Crystal  Symmetry  Case  Theory  Result  experiment
RbPt2B2  C2/m, #12  -  DFT (r2SCAN)  D_calc 7.80 g/cc; decomposition energy (negative if stable) -211 meV atom⁻¹; E_coh 5.33 eV atom⁻¹; density of states at the Fermi level 0.18 per eV per atom  -
B1 LaAs  -  -  DFT (PBEsol)  D_calc 6.225 g/cc; avg. NN distance rNN 3.055 Å; a-axis length 6.110 Å; average La-site bond length (6 nearest neighbors) 3.055 Å  a = 6.13 Å (NaCl type (B1))
Ti2FeCo  Fm-3m  -  DFT (r2SCAN)  D_calc 6.60 g/cc; decomposition energy (negative if stable) -1 meV atom⁻¹; E_coh 5.01 eV atom⁻¹; density of states at the Fermi level 0.44 per eV per atom  -
Rb2Co2O5  C2/c, #15  -  r2SCAN+U  D_calc 4.02 g/cc  -
Cu4SBr2  P2_1, #4  -  r2SCAN+D4  D_calc 5.57 g/cc; decomposition energy (negative if stable) 57 meV atom⁻¹  -
Sr2As2O7  C2/m, #12  -  DFT (r2SCAN)  D_calc 4.06 g/cc; decomposition energy (negative if stable) 38 meV atom⁻¹; E_coh 4.90 eV atom⁻¹  -
YCu2  P6/mmm, #191  -  DFT (PBE)  D_calc 6.44 g/cc; decomposition energy (negative if stable) 8 meV atom⁻¹; E_coh 4.01 eV atom⁻¹; density of states at the Fermi level 0.55 per eV per atom  -
Cr5Si3  I4/mcm  -  DFT (r2SCAN)  D_calc 5.88 g/cc  density = 5.9 g/cm³ (X-ray)
Ra2MnSiO6  P2_1, #4  -  r2SCAN+U  D_calc 6.75 g/cc; decomposition energy (negative if stable) 28 meV atom⁻¹  -
EuZrSiO5  C2/c  -  DFT (r2SCAN)  D_calc 5.44 g/cc; decomposition energy (negative if stable) 4 meV atom⁻¹; E_coh 6.74 eV atom⁻¹  -
Ca3WO6  P2_1/c, #14  -  r2SCAN+U  D_calc 5.17 g/cc; decomposition energy (negative if stable) 8 meV atom⁻¹  -
Mg3Pd  Fm-3m, #225  -  DFT (PBE)  D_calc 4.05 g/cc; E_coh 2.41 eV atom⁻¹; density of states at the Fermi level 0.34 per eV per atom  -
NaCl-type LiI  -  -  DFT (PBEsol)  D_calc 4.324 g/cc; avg. NN distance rNN 2.951 Å; a-axis length 5.902 Å; average Li-site bond length (6 nearest neighbors) 2.951 Å  density = 4.06 g/cm³ (activated scintillator), a = 6 Å (rock salt, X-ray diffraction)
K3H  P-3m1, #164  -  r2SCAN+rVV10  D_calc 1.09 g/cc; decomposition energy (negative if stable) 78 meV atom⁻¹; E_coh 1.35 eV atom⁻¹; density of states at the Fermi level 0.41 per eV per atom  -
NbFe4Al5  Cmmm  -  DFT (r2SCAN)  D_calc 5.98 g/cc; decomposition energy (negative if stable) 82 meV atom⁻¹; E_coh 4.55 eV atom⁻¹  -
xenotime YbPO4  -  -  DFT (r2SCAN)  D_calc 6.39 g/cc; decomposition energy (negative if stable) -162 meV atom⁻¹; E_coh 5.87 eV atom⁻¹  -
Li2MoO4  I-42m, #121  -  DFT (r2SCAN)  D_calc 3.10 g/cc; decomposition energy (negative if stable) 60 meV atom⁻¹; E_coh 5.14 eV atom⁻¹  Li2MoO4 (R-3): density = 3.03 g/cm³ (single crystal)
CuI7  P1  -  r2SCAN+rVV10  D_calc 5.32 g/cc; E_coh 1.82 eV atom⁻¹  -
NaPdAg  F-43m  -  DFT (r2SCAN)  D_calc 6.13 g/cc; decomposition energy (negative if stable) 363 meV atom⁻¹; E_coh 2.48 eV atom⁻¹; density of states at the Fermi level 0.30 per eV per atom  -
Si2B3P3  R3m, #160  -  DFT (r2SCAN)  D_calc 2.78 g/cc; decomposition energy (negative if stable) 164 meV atom⁻¹  -
La5Cu4As4O4Cl2  I4/mmm, #139  -  DFT (r2SCAN)  D_calc 6.49 g/cc; E_coh 5.34 eV atom⁻¹; density of states at the Fermi level 0.15 per eV per atom  -
SrLa3ZnNiO8  P4mm  -  r2SCAN+U  D_calc 6.70 g/cc; decomposition energy (negative if stable) 28 meV atom⁻¹; density of states at the Fermi level 0.10 per eV per atom  -
zinc-blende AlP  F-43m  -  DFT (r2SCAN)  D_calc 2.34 g/cc; decomposition energy (negative if stable) -587 meV atom⁻¹; E_coh 4.23 eV atom⁻¹  density = 2.38 g/cm³ (zincblende), cohesive energy = 4.26 eV per atom
Li2SbAs  P2_12_12_1, #19  no spin  DFT (r2SCAN)  D_calc 4.22 g/cc; E_coh 2.65 eV atom⁻¹; density of states at the Fermi level 0.026 per eV per atom  -
AgNbO3  R-3c  -  DFT (r2SCAN)  D_calc 6.82 g/cc; E_coh 5.64 eV atom⁻¹  AgNbO3 (perovskite type): density = 6.782 g/cm³ (X-ray cell volume)
Ba2Fe2O5  R-3m, #166  -  DFT (r2SCAN)  D_calc 5.22 g/cc; E_coh 5.34 eV atom⁻¹  -
Lu2ThO4F2  P-3m1, #164  -  DFT (r2SCAN)  D_calc 9.47 g/cc; decomposition energy (negative if stable) 38 meV atom⁻¹; E_coh 7.17 eV atom⁻¹  -
URh2Si2  I4/mmm  -  DFT (PBE)  D_calc 10.19 g/cc; decomposition energy (negative if stable) -65 meV atom⁻¹; E_coh 6.19 eV atom⁻¹; density of states at the Fermi level 1.01 per eV per atom  -
CsVF4  P4/mbm, #127  -  r2SCAN+U  D_calc 4.35 g/cc; decomposition energy (negative if stable) -16 meV atom⁻¹  -
Na3W2Mo2O13  I4/mmm, #139  -  DFT (r2SCAN)  D_calc 5.66 g/cc; E_coh 5.59 eV atom⁻¹; density of states at the Fermi level 0.061 per eV per atom  -
FeTiO3  P-1, #2  -  r2SCAN+U+rVV10  D_calc 4.79 g/cc; decomposition energy (negative if stable) -22 meV atom⁻¹  FeTiO3 (rhombohedral, R-3): density = 4.72 g/cm³ (298 K)
Rb2PaTaSe6  P63/mmc  -  r2SCAN+rVV10  D_calc 5.56 g/cc; decomposition energy (negative if stable) 38 meV atom⁻¹; E_coh 4.60 eV atom⁻¹; density of states at the Fermi level 0.22 per eV per atom  -